Ca5Zr3F22 (P21212) by r2SCAN+rVV10 → conventional cell volume (60 atoms) 720.0 Å³
tetragonal Ni₂RuY₃ (#123) by GGA-PBEsol → unit cell volume 111.8 Å³, number of atoms in the cell 6